compound, space group, theory, remark, result
glassy (Al0.69Y0.31)2O3, -, r²SCAN+rVV10, a learned potential made the glass, ρ 3.84 g/cm3
orthorhombic Ca2ZnMoN4, Pmn2_1, r²SCAN, elastically unstable, mass density 4.11 g/cm3
monoclinic K2CoP4O12, Cc, r²SCAN+U, -, mass density 2.88 g/cm3
glassy Sn-Zn-W-O (cation ratio Sn:Zn:W = 77:13:10), -, r²SCAN+rVV10, a learned potential made the glass, ρ 6.453 g/cm3; modulus of elasticity 109.605 GPa; average cation CN 5.619; avg. bond length 2.039 Å; formation energy E_f -1.779 eV per atom
monoclinic RhIrSe3, P2_1/c, r²SCAN+rVV10, -, mass density 9.55 g/cm3; decomposition energy (negative if stable) 21 meV atom⁻¹; E_coh 4.73 eV per atom
glassy (Hf0.74Zr0.21Ti0.05)O2, -, r²SCAN+rVV10, a learned potential made the glass, ρ 8.473 g/cm3; modulus of elasticity 150.167 GPa; average cation CN 6.465; avg. bond length 2.106 Å; formation energy E_f -3.701 eV per atom
monoclinic ThZr2Se3S3, C2/m, r²SCAN+rVV10, -, mass density 5.44 g/cm3; E_coh 5.72 eV per atom
glassy tantalum silicon titanium oxide (Ta0.71Si0.22Ti0.07O2.355), -, r²SCAN+rVV10, a learned potential made the glass, ρ 6.174 g/cm3; modulus of elasticity 86.807 GPa; average cation CN 5.133; avg. bond length 1.883 Å; formation energy E_f -3.022 eV per atom